## AlAu$_6$Ag (space group #123)
DFT-r2SCAN results
Bader volume averaged over Ag sites: 15.4 Å^3
Bader volume averaged over Au sites: 18.9 Å^3
Bader volume averaged over Al sites: 8.0 Å^3

## Ga$_4$ZnPt$_2$ (space group #166)
DFT-r2SCAN results
Bader volume averaged over Pt sites: 23.3 Å^3
Bader volume averaged over Zn sites: 16.2 Å^3
Bader volume averaged over Ga sites: 15.4 Å^3

## Mg2RhAu (space group P4/mmm)
DFT-r2SCAN results
Bader volume averaged over Mg sites: 5.3 Å^3
Bader volume averaged over Rh sites: 25.7 Å^3
Bader volume averaged over Au sites: 27.3 Å^3

## UGeO4 (space group I41/a)
r2SCAN+U results
Bader volume averaged over U sites: 15.8 Å^3
Bader volume averaged over Ge sites: 7.2 Å^3
Bader volume averaged over O sites: 12.6 Å^3

## Zn$_2$K$_2$Si$_8$O$_{19}$ (space group #5)
DFT-r2SCAN results
Bader volume averaged over K sites: 19.8 Å^3
Bader volume averaged over Zn sites: 10.9 Å^3
Bader volume averaged over Si sites: 2.7 Å^3
Bader volume averaged over O sites: 17.5 Å^3

## Mg4GaSn4 (space group I4/mmm)
DFT-r2SCAN results
Bader volume averaged over Mg sites: 8.0 Å^3
Bader volume averaged over Ga sites: 28.6 Å^3
Bader volume averaged over Sn sites: 36.8 Å^3

## Pd$_6$NiTa$_2$ (space group #69)
DFT-r2SCAN results
Bader volume averaged over Ta sites: 12.8 Å^3
Bader volume averaged over Ni sites: 11.8 Å^3
Bader volume averaged over Pd sites: 16.4 Å^3

## Sr2Cu3O4Br2 (space group I4/mmm)
r2SCAN+U results
Bader volume averaged over Sr sites: 17.7 Å^3
Bader volume averaged over Cu sites: 12.0 Å^3
Bader volume averaged over O sites: 13.4 Å^3
Bader volume averaged over Br sites: 38.3 Å^3

## Mg6SiO8 (space group Fm-3m)
DFT-r2SCAN results
Bader volume averaged over Mg sites: 4.5 Å^3
Bader volume averaged over Si sites: 2.6 Å^3
Bader volume averaged over O sites: 14.2 Å^3

## Zr5Al4 (space group P63/mcm)
DFT-r2SCAN results
Bader volume averaged over Zr sites: 18.0 Å^3
Bader volume averaged over Al sites: 22.2 Å^3

## ZnAs2O4 (space group P42/mbc)
DFT-r2SCAN results
Bader volume averaged over Zn sites: 8.5 Å^3
Bader volume averaged over As sites: 19.1 Å^3
Bader volume averaged over O sites: 13.3 Å^3

## Rh$_2$VNb$_5$ (space group #115)
DFT-r2SCAN results
Bader volume averaged over Nb sites: 15.4 Å^3
Bader volume averaged over V sites: 12.2 Å^3
Bader volume averaged over Rh sites: 21.3 Å^3

## LaHfCu (space group P4/nmm)
DFT-r2SCAN results
Bader volume averaged over La sites: 30.1 Å^3
Bader volume averaged over Hf sites: 17.8 Å^3
Bader volume averaged over Cu sites: 20.9 Å^3

## La2Ru2In (space group Immm)
DFT-r2SCAN results
Bader volume averaged over La sites: 22.7 Å^3
Bader volume averaged over Ru sites: 24.5 Å^3
Bader volume averaged over In sites: 24.1 Å^3

## nickel rhodite (space group #141)
r2SCAN+U results
Bader volume averaged over Ni sites: 11.6 Å^3
Bader volume averaged over Rh sites: 11.5 Å^3
Bader volume averaged over O sites: 10.7 Å^3

## Pt$_2$Pd$_6$V$_3$ (space group #2)
DFT-r2SCAN results
Bader volume averaged over V sites: 10.2 Å^3
Bader volume averaged over Pd sites: 15.8 Å^3
Bader volume averaged over Pt sites: 17.9 Å^3

## MoWCr$_2$Ba$_4$O$_{12}$ (space group #166)
r2SCAN+U results
Bader volume averaged over Ba sites: 20.4 Å^3
Bader volume averaged over Cr sites: 7.9 Å^3
Bader volume averaged over W sites: 8.5 Å^3
Bader volume averaged over Mo sites: 10.3 Å^3
Bader volume averaged over O sites: 12.0 Å^3

## Ta$_2$RaK$_2$O$_7$ (space group #139)
DFT-r2SCAN results
Bader volume averaged over K sites: 19.2 Å^3
Bader volume averaged over Ra sites: 22.6 Å^3
Bader volume averaged over Ta sites: 9.2 Å^3
Bader volume averaged over O sites: 14.3 Å^3

## C$_6$H$_{10}$N$_4$O$_4$ (space group #2)
r2SCAN+rVV10 results
Bader volume averaged over C sites: 6.2 Å^3
Bader volume averaged over H sites: 5.1 Å^3
Bader volume averaged over O sites: 17.9 Å^3
Bader volume averaged over N sites: 12.8 Å^3

## Ce$_3$Ba$_2$S$_8$ (space group #12)
r2SCAN+rVV10 results
Bader volume averaged over Ba sites: 29.2 Å^3
Bader volume averaged over Ce sites: 18.7 Å^3
Bader volume averaged over S sites: 35.4 Å^3

## ScNbGaC (space group P-6m2)
DFT-r2SCAN results
Bader volume averaged over Sc sites: 10.6 Å^3
Bader volume averaged over Nb sites: 14.0 Å^3
Bader volume averaged over Ga sites: 23.6 Å^3
Bader volume averaged over C sites: 13.6 Å^3

## Mn$_5$RbSe$_8$ (space group #12)
DFT-r2SCAN results
Bader volume averaged over Rb sites: 27.7 Å^3
Bader volume averaged over Mn sites: 11.3 Å^3
Bader volume averaged over Se sites: 29.2 Å^3

## VNaCl$_4$ (space group #15)
r2SCAN+U+rVV10 results
Bader volume averaged over Na sites: 8.9 Å^3
Bader volume averaged over V sites: 9.4 Å^3
Bader volume averaged over Cl sites: 30.8 Å^3

## AuPtY$_2$ (space group #38)
DFT-r2SCAN results
Bader volume averaged over Y sites: 15.6 Å^3
Bader volume averaged over Pt sites: 30.9 Å^3
Bader volume averaged over Au sites: 29.8 Å^3

## Rb2NiBr2Cl2 (space group Cmmm)
r2SCAN+U+rVV10 results
Bader volume averaged over Rb sites: 27.4 Å^3
Bader volume averaged over Ni sites: 16.6 Å^3
Bader volume averaged over Br sites: 40.3 Å^3
Bader volume averaged over Cl sites: 33.0 Å^3

## Au$_2$Mg$_5$Sr (space group #71)
DFT-r2SCAN results
Bader volume averaged over Sr sites: 21.9 Å^3
Bader volume averaged over Mg sites: 12.0 Å^3
Bader volume averaged over Au sites: 53.8 Å^3

## Nb2Ru5Si (space group Pbam)
DFT-r2SCAN results
Bader volume averaged over Nb sites: 11.8 Å^3
Bader volume averaged over Ru sites: 15.8 Å^3
Bader volume averaged over Si sites: 11.6 Å^3

## NiHo2BaO5 (space group Immm)
r2SCAN+U results
Bader volume averaged over Ba sites: 22.8 Å^3
Bader volume averaged over Ho sites: 12.9 Å^3
Bader volume averaged over Ni sites: 8.4 Å^3
Bader volume averaged over O sites: 12.9 Å^3

## In$_3$Pd$_2$RuMg$_3$ (space group #189)
DFT-r2SCAN results
Bader volume averaged over Mg sites: 6.4 Å^3
Bader volume averaged over Ru sites: 23.7 Å^3
Bader volume averaged over Pd sites: 27.8 Å^3
Bader volume averaged over In sites: 22.7 Å^3

## Bi$_3$Se$_5$O$_{14}$F (space group #4)
DFT-r2SCAN results
Bader volume averaged over Bi sites: 17.8 Å^3
Bader volume averaged over Se sites: 16.5 Å^3
Bader volume averaged over O sites: 15.3 Å^3
Bader volume averaged over F sites: 15.2 Å^3

## TmNi4Cd (space group F-43m)
DFT-r2SCAN results
Bader volume averaged over Tm sites: 13.6 Å^3
Bader volume averaged over Ni sites: 13.1 Å^3
Bader volume averaged over Cd sites: 16.6 Å^3

## niobium dioxide (space group #14)
DFT-r2SCAN results
Bader volume averaged over O sites: 13.0 Å^3